compound, symmetry, case, method, remark, result
silver gallium germanide (AgGa2Ge), P4/mmm, -, PBEsol, -, average volume per atom 17.6 Å³/atom
Cu2NiGeO4, P2/m, at 300 K, r2SCAN+U, -, κL along a 19 W m⁻¹ K⁻¹; κ_lat (b axis) 20 W m⁻¹ K⁻¹; κL along c 41 W m⁻¹ K⁻¹
Rb4PtC2I2, C2/m, "light: sun, lifetime: 1, gap: HSE06, bands: semilocal", "HSE06, with r2SCAN's spin-orbit correction", -, calculated bandgap of the PV cell absorber 1.49 eV
Sr4SBr6, P42/nmc, -, r2SCAN+rVV10, -, hole effective mass in the ab plane 19 m0; effective mass of holes in the c direction 36 m0
LaSbS2Br2, P21/c, on the r2SCAN+rVV10 structure, G0W0@HSE06, -, calculated Eg^dir 3.65 eV
In3Al2AsSb4, R3m, -1% biaxial strain in the (10-10) plane, SevenNet-0 (machine-learned potential), -, lowest zone-center optical phonon frequency (negative if imaginary) 25.61 cm⁻¹
lanthanum bismuth oxide (La3BiO7), Cmcm, -, r2SCAN shifted to the HSE06 gap, -, index of refraction for a-polarized light (589 nm) 2.14; refractive index nb at 589 nm 2.15; refractive index at 589 nm for light polarized along c 2.14
Cs2KCmCl6, Fm-3m, -, r2SCAN+rVV10, -, calculated Eg^dir 4.83 eV
Yb3PbO, Pm-3m, -, r2SCAN + spin-orbit coupling, "The undoped crystal's own electrons and holes change the coefficient by 10 μV/K or more up to 10²¹ per cm³ at 300 K, up to 10²¹ at 600 K and up to 10²¹ at 900 K, and the second set's often at heavier doping and lower temperature too. Those values, of which some even have their sign reversed, hang on the overlap, and on giving electrons and holes the same relaxation time. r2SCAN can close a real gap; The holes are so heavy that they may hop rather than move in bands, which the calculation assumes", "thermopower S (undoped, T = 300 K) -65 μV/K; thermopower S (undoped, T = 600 K) -82 μV/K; thermopower S (undoped, T = 900 K) -98 μV/K"
Ti2RuIr, P4/mmm, -, r²SCAN, -, "ε″ (interband, 0.5 eV) 49; ε″ (interband, 0.75 eV) 28; ε″ (interband, 1 eV) 19; ε″ (interband, 1.25 eV) 17; ε″ (interband, 1.5 eV) 17; ε″ (interband, 2 eV) 25"
TlInP2S7, C2, -, r2SCAN+rVV10, -, conduction-band effective mass 1.20 m0
manganese neptunium fluoride (MnNpF6), Fm-3m, -, r2SCAN+U, -, formation energy relative to the convex hull 31 meV per atom; crystal density 4.31 g/cm^3; SOC-corrected formation energy -3.586 eV/atom
Ca3Pd2Au7, C2/m, "(100) surface, 9.0 Å film", PBEsol, -, N(E) within ~0.2 eV of EF 0.350 states/eV per atom
LuHf2IrGeAs, Pmmn, -, r²SCAN, -, bulk modulus B 127 GPa
NbAu, Cmme, -, r²SCAN, -, lattice parameter a 3.681 Å; b 4.316 Å; unit-cell edge length c 8.890 Å; crystal density 13.63 g/cm^3; avg. NN distance rNN 2.836 Å
MgZnSe2, I-42d, -, r2SCAN+rVV10, -, second-order elastic constant C11 76.6 GPa; second-order elastic constant C12 49.4 GPa; second-order elastic constant C13 50.2 GPa; second-order elastic constant C33 74.1 GPa; second-order elastic constant C44 31.9 GPa; second-order elastic constant C66 29.9 GPa
VPt3Se6Te2, P3m1, -2% uniaxial strain along [11-20], HSE06+D3(BJ), -, magnetic moment 0.15 μ_B/atom
WMo2STe3Se2, Cm, -1.5% biaxial strain in the (001) plane, r2SCAN+rVV10, -, lowest zone-center optical phonon frequency (negative if imaginary) 84.59 cm⁻¹
hafnium vanadium oxide (HfV2O6), C2/m, -, r2SCAN+U, -, shear modulus μ 41 GPa; E-modulus 105 GPa
SrTe2, I4/mcm, electrons, HSE06 + spin-orbit coupling, -, thermoelectric power at 300 K and a carrier density of 1e+18 cm⁻³ -589 μV/K; thermoelectric power at 300 K and a carrier density of 1e+19 cm⁻³ -392 μV/K; thermoelectric power at 300 K and a carrier density of 1e+20 cm⁻³ -209 μV/K; thermoelectric power at 300 K and a carrier density of 1e+21 cm⁻³ -89 μV/K
tantalum iron silicide (TaFeSi), Pnma, -, r²SCAN, -, mean force-constant self-term for Ta 221 N/m; mean force-constant self-term for Fe 180 N/m; mean force-constant self-term for Si 247 N/m
zinc-blende GaAs, F-43m, +0.75% shear strain between [110] and [001], PET-OMat-S (machine-learned potential), -, lowest zone-center optical phonon frequency (negative if imaginary) 250.6 cm⁻¹
intermetallic CoNi4Cu5, C2/m, "(110) face, 10.1 Å film", r²SCAN, -, magnetic moment 0.41 μ_B/atom
diamond cubic Si, Fd-3m, interstitial iron, HSE06, shallow levels aren't counted, most positive stable net charge 1 e; most negative stable charge state 0 e